DFT results

At the DFT-r2SCAN level, Ti₀.₄₆Ta₀.₃₂Nb₀.₂₂Ox glass (remark: a learned potential made the glass) shows a static relative permittivity of 25.315.
According to DFT-r2SCAN, Zn₀.₇₁Ga₀.₂₉Ox glass (remark: a learned potential made the glass) has a static relative permittivity of 12.241.
At the DFT-r2SCAN level, Al₀.₆₃Li₀.₂₇B₀.₁Ox glass (remark: a learned potential made the glass) shows a static relative permittivity of 7.749.
According to DFT-r2SCAN, Si₀.₆₈Ca₀.₂₆Mg₀.₀₆Ox glass (remark: a learned potential made the glass) has a static relative permittivity of 6.585.